Fe2NiPd (P4/mmm) by r2SCAN meta-GGA → magnetic moment 7.01 μB/formula unit
defect pyrochlore potassium tantalum oxide by HSE06 hybrid DFT → magnetic moment 0.00 μB/formula unit
Ba5Zn6 (Cmmm) by r2SCAN+rVV10 → magnetic moment 0.00 μB/formula unit
iron(III) oxybromide (FeOBr) (P21/c) by r2SCAN+rVV10 → magnetic moment 0.00 μB/formula unit
Mg4PCl5 (C2/m) by r2SCAN+rVV10 → magnetic moment 0.00 μB/formula unit
sulfur dibromide (SBr2) (I-4) by r2SCAN+D4 → magnetic moment 0.00 μB/formula unit
Na2(C3H6O4SCl)2·H2O (C2/c) by r2SCAN+rVV10 → magnetic moment 0.00 μB/formula unit
Mg3HfTi2Ag6 (Cmmm) by DFT (PBEsol) (remark: another spin order may be lower) → magnetic moment 1.7 μB/formula unit